Simulation summary

r²SCAN predicts that ZrTaC2 in R-3m has a volume of the unit cell (hexagonal axes, 12 atoms) of 143.8 Å³.

HISS predicts that Na3TaSeS3 in #8 has a volume of the unit cell (Z = 2) of 466.8 Å³.

PET-OMAD-S (machine-learned potential) predicts that Cd3MgTe4 (cadmium magnesium telluride) in #115 has a volume of the unit cell of 272.2 Å³ and a number of formula units Z of 1.

MACE-MPA-0 (machine-learned potential) gives gamma-TiAl in P4/mmm a volume of the unit cell of 32.30 Å³ and a number of formula units Z of 1.

r²SCAN predicts that TlHF3 in #15 has a volume of the unit cell of 528.4 Å³ and a number of atoms in the cell of 40.

LAK predicts that FeAl in Pm-3m has a volume of the unit cell of 26.92 Å³ and a number of formula units Z of 1.

r²SCAN+D3(BJ)+SOC predicts that LiAlSiSe4 in #82 has a volume of the unit cell (Z = 2) of 329.6 Å³ and a volume per atom of 23.54 Å³.

HSE06 predicts that Nd3NSe3 in #62 has a volume of the unit cell (Z = 4) of 715.1 Å³.

HSE06 gives Fe3In2Si4 in Cmcm a volume of the unit cell of 489.0 Å³ and a number of formula units Z of 4.

r²SCAN predicts that Ti3Ir2In3 intermetallic in #189 has a volume of the unit cell of 141.3 Å³, a number of atoms in the cell of 8 and a volume per atom of 17.66 Å³.

Vashishta (force field) gives 51R-silicon carbide in #160 a volume of the unit cell (hexagonal axes) of 1052 Å³ and a number of formula units Z of 51.

LDA gives GeBi2Te4 in R-3m a volume of the unit cell (hexagonal axes, 21 atoms) of 650.5 Å³.

HSEsol predicts that BeInAlTe4 (beryllium indium aluminum telluride) in #82 has a volume of the unit cell (Z = 2) of 413.4 Å³.

r²SCAN gives LuCo2Si2 in I4/mmm a volume of the unit cell (Z = 2) of 139.0 Å³.

r²SCAN predicts that IrAu3Zn4 intermetallic in #229 has a volume of the unit cell (16 atoms) of 240.2 Å³.

r²SCAN predicts that V6PtGa intermetallic in #38 has a volume of the unit cell of 218.9 Å³, a number of formula units Z of 2 and a volume per atom of 13.68 Å³.

SCAN+rVV10 predicts that lead polonide in #216 has a volume of the unit cell of 384.0 Å³ and a number of atoms in the cell of 8.

r²SCANh predicts that Sr4YBiSe4 (strontium yttrium bismuth selenide) in #87 has a volume of the unit cell (Z = 2) of 621.8 Å³.

r²SCAN gives La5Pt2Si2 in Cmce a volume of the unit cell (36 atoms) of 982.1 Å³.

PBE0 gives SeCl4 in C2/c (remark: it relaxed far from the starting structure) a volume of the unit cell of 2889 Å³ and a number of formula units Z of 16.

r²SCAN predicts that AgIn intermetallic in #74 has a volume of the unit cell (Z = 8) of 335.7 Å³.

HSE06 gives Cr3N2 (chromium nitride) in #166 a volume of the unit cell (hexagonal axes, Z = 3) of 127.5 Å³ and a volume per atom of 8.500 Å³.

r²SCAN gives CoNi4GaTe2 (cobalt nickel gallium telluride) in #166 a volume of the unit cell (hexagonal axes) of 364.6 Å³ and a number of formula units Z of 3.

r²SCAN predicts that Na5InO4 (sodium indium oxide) in #9 has a volume of the unit cell of 599.2 Å³ and a number of atoms in the cell of 40.